{"formula": "Ir(111)/scheelite-structured HfGeO4(001) stack", "xc": "r²SCAN+rVV10", "remark": "this method failed a lab check: a work of adhesion's change between two substrates", "work of interfacial separation per unit area [J/m2]": 1.45, "metal–substrate work of adhesion Wa (not exceeding 2σ_metal) [J/m2]": 1.45, "angle of contact [deg]": 120}